Computed values

LiLa$_{3}$Ti$_{2}$O$_{9}$ [No. 14] / HSE06 / total spin moment: 0.00 μB/formula unit
YRhH$_{6}$ [No. 166] / r2SCAN / total spin moment: 0.00 μB/formula unit
In$_{2}$TiS$_{2}$ [No. 164] / r2SCAN+rVV10 / total spin moment: 0.00 μB/formula unit
ZnIn$_{2}$SnN$_{4}$ [No. 111] / r2SCAN / total spin moment: 0.00 μB/formula unit
Ba2HfS4 [I4/mmm] / r2SCAN+rVV10 / total spin moment: 0.00 μB/formula unit
Sc2Be17 [R-3m] / r2SCAN / total spin moment: 0.00 μB/formula unit
W$_{4}$B$_{4}$Se$_{11}$S [No. 164] / r2SCAN+rVV10 / total spin moment: 0.00 μB/formula unit
TiCoH$_{4}$ [No. 129] / r2SCAN / total spin moment: 0.00 μB/formula unit
CsRbSe [No. 123] / r2SCAN+rVV10 / total spin moment: 0.00 μB/formula unit
TlHgF$_{2}$ [No. 139] / r2SCAN+rVV10 / total spin moment: 0.00 μB/formula unit
Tl2CeAcSe4 [P2/m] / r2SCAN+rVV10 / total spin moment: 1.00 μB/formula unit
VCo$_{3}$ [No. 139] / PBEsol (remark: another spin order may be lower) / total spin moment: 1.89 μB/formula unit
LaCo2Ga [Pmma] / r2SCAN (remark: the magnetic order is undecided) / total spin moment: 0.00 μB/formula unit
Tl2CdUS4 [P2/m] / r2SCAN+rVV10 / total spin moment: 2.0 μB/formula unit
VSi$_{2}$C$_{3}$ [No. 8] / MN15-L (remark: another spin order may be lower) / total spin moment: 1.00 μB/formula unit
niobium oxynitride (NbON) [No. 12] / r2SCAN / total spin moment: 0.00 μB/formula unit